formula & symmetry & case & functional & remark & specific surface energy [J/m^2] \\
\hline
La$_2$InGe$_2$ & #127 & (210) face, a half-occupied layer of In termination above Ge & r²SCAN & - & 0.8 \\
Y$_2$CoRu$_3$ & #166 & (01-15) face & r²SCAN & - & 1.9 \\
Fe$_4$AlGeO$_8$ & #198 & (100) face & r²SCAN & may be polar & 1.2 \\
V$_9$Ir & #12 & (100) face, thickness t = 12.0 Å & PBEsol & - & 3.5 \\
Ag$_3$Zn$_5$ & #65 & (110) face, a half-occupied layer of AgZn termination above Ag & r²SCAN & - & 1.0 \\
Rb2ZnSiTe4 & I-42m & (301) surface & r²SCAN & - & 0.3 \\
Ti$_3$TaIn$_2$N$_2$ & #156 & (0001) face & r²SCAN & - & 1.9 \\
Zr$_6$CuAu$_2$ & #189 & (11-21) face & r²SCAN & - & 1.6 \\
BaY$_4$In$_5$ & #123 & (110) face, thickness t = 10.7 Å & HSE06 & doubtful: it includes the strain energy of another functional's geometry & 0.8 \\
Ti$_6$ON & #163 & (11-22) face & r²SCAN & - & 2.0 \\
In$_9$Sn$_7$PTe$_{15}$ & #166 & (12-32) face & r2SCAN+rVV10 & - & 0.4 \\
Ag2TeS2Se & Cmc21 & (010) surface, 4.2 Å film & optB88-vdW & doubtful: it includes the strain energy of another functional's geometry & 0.3 \\